Calculated properties

| Crystal | Symmetry | Functional | Magnetization [T] | Fermi-level spin polarization [%] |
|---|---|---|---|---|
| Ti3Pd4Sn2 | P-3m1, No. 164 | r²SCAN | 0.18 | 29 |